* Sm2ThS5 in Pnma: r2SCAN occupation n_5d per Sm atom 1.8, occupation n_6d per Th atom 2.3, occupation n_5f per Th atom 0.7, VBM-referenced center of mass of the occupied Th 5f partial DOS -1.51 eV, occupation n_3p per S atom 4.6, VBM-referenced center of mass of the occupied S 3p partial DOS -2.08 eV
* Ti₂FeO₆ in No. 136: r²SCAN+U energy by which the lowest altermagnetic ordering is favored over its best non-AM competitor -26.8 meV per magnetic atom
* Zn₄PtPd₂ in No. 65: r2SCAN ΔH_f -0.51 eV/atom
* alpha-Mn₂SiO₄, at 600 K: r²SCAN+U lattice thermal conductivity 2.2 W/m-K, monoisotopic lattice thermal conductivity 2.2 W/m-K, κ_L at 100 nm grain size 2.0 W/m-K, phonon thermal diffusivity D_ph 0.68 mm²/s, ρc_v 3.22 MJ/(m³ K), anharmonic phonon linewidth as a percentage of phonon frequency (weighted by heat capacity) 6.3
* pyrite-type SiN₂, substitutional Ga impurity at the N site, 1 in 32: LDA total spin magnetic moment of the cell 2 μB, largest single-site spin moment (m_max) 0.673 μB
* LaAgKCl₅ in No. 15: r²SCAN+rVV10 ΔH_f -2.08 eV/atom
* CoAs₄F₁₈ in No. 14: r²SCAN+U+rVV10 occupation n_2p per F atom 5.5, VBM-referenced center of mass of the occupied F 2p partial DOS -3.41 eV
* InLaTe₂ in No. 38: r²SCAN+rVV10 and r²SCAN (remark: signs depend on the cell's orientation) d15 -38.1 pC/N, d24 -13.3 pC/N, d31 -4.3 pC/N, d32 -0.9 pC/N, d33 7.8 pC/N
* IrRuNb₆ in No. 200: r2SCAN d_NN(Nb–Nb) 2.57 Å, first-neighbor distance r(Nb–Ru) 2.87 Å, first-neighbor distance r(Nb–Ir) 2.88 Å
* InBiBa₂Se₅ in No. 36: PBE+D3 ΔH_f -1.26 eV/atom
* Ca2Pt3Ge4 in Cmce: r2SCAN mean atoms-in-molecules (AIM) charge on Ca 1.37 e, mean atoms-in-molecules (AIM) charge on Pt -0.99 e, mean atoms-in-molecules (AIM) charge on Ge 0.05 e
* C₆H₈N₃O₅Re in No. 2: LDA (remark: doubtful) m_e* 5.22 m_0
* Ge–Si–Se glass (22 at.% Ge, 5 at.% Si and 73 at.% Se): a learned potential mass density 3.742 g/cc, total atomic number density 30.035 atoms/nm³, mean coordination number ⟨r⟩ 2.542
* Pt₂CrTa in No. 123: r2SCAN Ta quadrupolar asymmetry parameter η_Q 0.00, electric field gradient V_zz at Cr 1.20 ×10²¹ V/m², Cr quadrupolar asymmetry parameter η_Q 0.00
* inverse spinel Ga₂NiO₄ in No. 74: r²SCAN+U+rVV10 shear modulus 67 GPa, elastic modulus (E) 181 GPa
* Na₂CsSbSe₄ in No. 121, neutral Sb antisite on the Na site, 32-atom cell, from the pure elements: PBEsol ΔE_f 2.78 eV